r2SCAN meta-GGA predicts that ErRuSi (Pnma) has an unscreened plasma energy of the conduction electrons of 3.03 eV, a lowest principal unscreened plasma frequency of 2.08 eV, a position of the lowest plasmon resonance of 17.89 eV, an α$_{s}$ (opaque sample) of 49 %, a luminous transmittance of a 10 nm thick film of 27 % and a hyperbolic bandwidth of 0.00 eV.
r2SCAN meta-GGA predicts that AgAl$_{3}$ (P2/c) has an unscreened plasma energy of the conduction electrons of 8.69 eV, a lowest principal unscreened plasma frequency of 8.39 eV, a position of the lowest plasmon resonance of 15.18 eV, a plasmonic quality factor −ε$_{1}$/ε$_{2}$ at 633 nm of 1.0, an α$_{s}$ (opaque sample) of 17 % and a luminous transmittance of a 10 nm thick film of 13 %.